PET-MAD, harmonic, at constant volume, on a structure that the potential relaxed and DFT didn't predicts that monoclinic gold hafnium oxide (Au2HfO5) (space group P2_1/c) has a harmonic heat capacity at 298 K by a learned potential of 152.0 J/(mol K).
r2SCAN+rVV10 predicts that orthorhombic AgCuGe2Te4 (space group Fmm2) has an energy above hull of 81 meV/atom, a cohesive energy of 3.18 eV/atom, a states at Fermi level of 0.23 per eV per atom, an unenhanced Sommerfeld coefficient of 4.32 mJ/(mol K²), a density of 6.03 g/cm³ and a formation energy with spin-orbit coupling of 0.004 eV/atom.
a learned potential, quasi-harmonic to first order, at constant pressure, without any electrons' part, on a structure that the potential relaxed and DFT didn't gives MgAs4 (space group P21/c) a heat capacity at constant pressure at 300 K by a learned potential of 117.0 J/(mol K).
PBEsol+DMFT gives Ru2Cu7Al3 (space group I-4m2) an electronic heat capacity coefficient γ of 21.73 mJ/(mol K²).
r²SCAN predicts that MgSc3S4 (space group I4/mmm) has an energy above hull of 53 meV/atom, a cohesive energy of 5.16 eV/atom, a states at Fermi level of 0.36 per eV per atom, an unenhanced Sommerfeld coefficient of 6.72 mJ/(mol K²) and a density of 3.37 g/cm³.
r2SCAN+U, quasi-harmonic to first order, at constant pressure, with the electrons' part, if any gives Pt2TiO6 (space group Pnnm) a heat capacity at constant pressure at 300 K by r2SCAN+U of 162.0 J/(mol K).
r²SCAN predicts that Ag2ZnInS4 (space group I-4) has an energy above hull of 73 meV/atom, a cohesive energy of 3.16 eV/atom, a states at Fermi level of 0.71 per eV per atom, an unenhanced Sommerfeld coefficient of 13.36 mJ/(mol K²) and a density of 4.79 g/cm³.
r²SCAN gives glassy GaFeCo (atomic ratio Ga:Fe:Co = 75:18.8:6.2) (remark: a learned potential made the glass) a vibrational entropy at 300 K of 4.40 k_B per atom and a zero-point energy of 29.2 meV/atom.